* Al4Sr (space group I4/mmm): rev-vdW-DF2+U unit cell volume 221.4 Å³, number of formula units Z 2, volume per atom 22.14 Å³